Calculated properties

MnIr2Sn (Fm-3m)
functional: DFT (PBEsol)
remark: another spin order may be lower
magnetic moment: 4.94 μB per formula unit

monoclinic AlTaCl₈ (C2/m, #12)
functional: r2SCAN+rVV10
magnetic moment: 0.00 μB per formula unit

hexagonal Sr₃(BO₃)As (P6₃/mmc, #194)
functional: DFT (r2SCAN)
magnetic moment: 0.00 μB per formula unit

triclinic NiTi₉O₁₅ (P1̄, #2)
functional: DFT (r2SCAN)
remark: the magnetic order is undecided
magnetic moment: 0.00 μB per formula unit

tetragonal Hf₂Co₂Pt (P4/mbm, #127)
functional: DFT (PBEsol)
magnetic moment: 0.62 μB per formula unit

tetragonal Mg₇Co₃O₉ (P4/mmm, #123)
functional: DFT (r2SCAN)
remark: the magnetic order is undecided
magnetic moment: 7.00 μB per formula unit

orthorhombic Ca₂RuO₄ (Cmce, #64)
functional: DFT (LDA)
magnetic moment: 1.07 μB per formula unit

trigonal NiScSe (P3̄m1, #164)
functional: r2SCAN+rVV10
remark: the magnetic order is undecided
magnetic moment: 0.00 μB per formula unit

RbNaF2 (P4/nmm)
functional: r2SCAN+rVV10
magnetic moment: 0.00 μB per formula unit

CsZnAlTe3 (C2221)
functional: DFT (PBE)
magnetic moment: 0.00 μB per formula unit

monoclinic PtPdNi₂ (C2/m, #12)
functional: WC
remark: another spin order may be lower
magnetic moment: 2.08 μB per formula unit

KPbCl3 (Pm-3m)
functional: r2SCAN+rVV10
magnetic moment: 0.00 μB per formula unit

trigonal Sr₂MnZnO₂Se₂ (P3m1, #156)
functional: LDA+U
remark: another spin order may be lower
magnetic moment: 5.00 μB per formula unit

NaSbI4 (C2/m)
functional: r2SCAN+rVV10
magnetic moment: 0.00 μB per formula unit

orthorhombic Ti₂Fe₂GeAs (Pmc2₁, #26)
functional: DFT (r2SCAN)
magnetic moment: 0.00 μB per formula unit

Ho2S3 (R-3c)
functional: hybrid DFT (HSE06)
remark: 4f moments left out
magnetic moment: 0.00 μB per formula unit

BaPr3Ni2O8 (Amm2)
functional: r2SCAN+U
remark: 4f moments left out; the magnetic order is undecided
magnetic moment: 3.00 μB per formula unit

orthorhombic In₃AlO₆ (Pna2₁, #33)
functional: DFT (r2SCAN)
magnetic moment: 0.00 μB per formula unit

orthorhombic SrPd₅Sb₃ (Cmcm, #63)
functional: DFT (r2SCAN)
magnetic moment: 0.00 μB per formula unit

hexagonal ScMn₃Ge₂ (P6₃/mmc, #194)
functional: DFT (r2SCAN)
magnetic moment: 2.84 μB per formula unit

cubic Sc₃FeN (Pm3̄m, #221)
functional: DFT (LDA)
remark: another spin order may be lower
magnetic moment: 0.98 μB per formula unit

monoclinic Hf₂TiO₆ (C2/c, #15)
functional: DFT (r2SCAN)
magnetic moment: 0.00 μB per formula unit

Co3InN (Pm-3m)
functional: hybrid DFT (HSE06)
magnetic moment: 3.16 μB per formula unit

hexagonal VPd₃ (P6₃/mmc, #194)
functional: PBEsol+SOC
remark: other calculations of this phase find no net moment
magnetic moment: 1.10 μB per formula unit